Calculated properties

We ran r2SCAN meta-GGA on a (101̄1)-oriented D019 Mn₃Ge surface (terminated by 2 Mn over MnGe) and found that its tensile surface stress averaged over directions is 0.4 N/m.